## TaNb11 (Immm)
MACE-MPA-0 (machine-learned potential) results
unit cell volume (24 atoms): 438.5 Å³
volume per atom: 18.27 Å³

## WMo2AlC2 (P63/mmc)
SevenNet-0 (machine-learned potential) results
unit cell volume (12 atoms): 148.1 Å³
volume per atom: 12.34 Å³

## cubic CuNiYLa (No. 216)
r2SCAN results
cell volume (Z = 4): 345.2 Å³

## rhombohedral PbLa$_{2}$SrO$_{6}$ (No. 148)
r2SCAN results
cell volume (hexagonal axes, 30 atoms): 501.5 Å³

## monoclinic lead diphosphate (No. 14)
PBE results
cell volume V (Z = 2): 371.9 Å³

## cubic VGe (No. 198)
BEEF-vdW results
volume of the conventional unit cell (8 atoms): 116.0 Å³

## tetragonal Al$_{3}$Ir$_{4}$Mg (No. 123)
PBEsol results
unit cell volume: 108.6 Å³
number of formula units Z: 1

## demicheleite-(Cl) (bismuth thiochloride) (No. 62)
LDA results
conventional cell volume (12 atoms): 292.1 Å³

## tetragonal WCd$_{2}$MgN$_{4}$ (No. 121)
PET-MAD-S 1.6 (machine-learned potential) results
cell volume (Z = 2): 232.0 Å³
volume per atom: 14.50 Å³

## CsCe(BO3)(CO3) (Cc)
r2SCAN+rVV10 results
unit cell volume (Z = 4): 575.2 Å³

## monoclinic NiPd$_{2}$Co (No. 10)
PET-OMat-S (machine-learned potential) results
volume of the conventional unit cell (Z = 1): 53.24 Å³

## tetragonal Au$_{5}$Pd$_{4}$ (No. 139)
r2SCAN results
volume of the unit cell (18 atoms): 293.9 Å³

## monoclinic Co$_{2}$VTa (No. 11)
MACE-MPA-0 (machine-learned potential) results
unit cell volume (Z = 2): 104.6 Å³

## In (I41/amd)
r2SCAN+rVV10 results
unit cell volume: 107.3 Å³
number of atoms in the cell: 4

## orthorhombic AuAgPd$_{2}$Sc$_{2}$ (No. 38)
rev-vdW-DF2 results
unit cell volume (12 atoms): 211.3 Å³

## tetragonal Al$_{2}$GaIn$_{2}$P$_{5}$ (No. 119)
PBEsol results
cell volume: 444.7 Å³
number of formula units Z: 2
volume per atom: 22.23 Å³